DFT results

formula  space group  system  method  result
Mg₆Te₅Se  No. 12  -3.6% uniaxial strain along [010]  LAK  electron effective mass m* 0.24 mₑ
VPt6Al  P4/mmm  -  r2SCAN  number of 3d electrons per vanadium atom in filled states 3.7; barycentre of the filled part of the V 3d band referenced to the Fermi energy -2.40 eV; number of 5d electrons per platinum atom in filled states 8.9; barycentre of the filled part of the Pt 5d band referenced to the Fermi energy -3.82 eV; number of 3p electrons per aluminum atom in filled states 2.1; barycentre of the filled part of the Al 3p band referenced to the Fermi energy -5.11 eV
magnesium oxide (100) [Fm3̄m] deposited on sodium hydride (100) [Fm3̄m]  -  -  r2SCAN+rVV10  work per unit area to separate the interface into two free surfaces 0.300 J/m^2; closest atomic contact across the interface 2.31 Å; interface dipole (ID) 0.425 eV
Ca₂LaSnO  No. 123  -  r2SCAN  C11 106 GPa; C12 46.7 GPa; C13 37.6 GPa; C33 125 GPa; C44 37.3 GPa; C66 58.3 GPa
Hf₄AlC₂  No. 63  -  r2SCAN  bandgap calculated with spin–orbit coupling (SOC) 0.00 eV
SrMg₂Al₂N₄  No. 8  -  r2SCAN  C46 -0.6 GPa
Sc₅Sb₄Se  No. 87  -  PBEsol  volume per atom 23.5 Å3/atom
eta2-AlCu  -  -  PBEsol  DOS within ~0.2 eV of EF 0.206 states/eV per atom